Calculated properties

Li₃SbS₄ [P4̄3m, cubic]
functional: optB88-vdW
unit-cell volume: 174.7 Å³
number of atoms in the cell: 8
volume per atom: 21.84 Å³